Calculated properties

Within r2SCAN with spin-orbit coupling, Hg<sub>2</sub>PoS (space group I-42d, no. 122) is found to have a signed inversion gap at the r2SCAN level (positive if normal, negative if inverted) of -1.45 eV.